At the DFT-r2SCAN level, monoclinic RbAg(SeO4)2 (No. 12) shows a unit cell volume of 377.3 Å³ and a number of atoms in the cell of 24. According to SevenNet-l3i5 (machine-learned potential), tetragonal Si3GeSn2 (No. 119) has a unit cell volume of 310.2 Å³ and a number of formula units Z of 2.